First-principles data

r²SCAN predicts that Ni2IrB (Cmcm, no. 63) has a g(E_F) of 0.80 per eV per atom.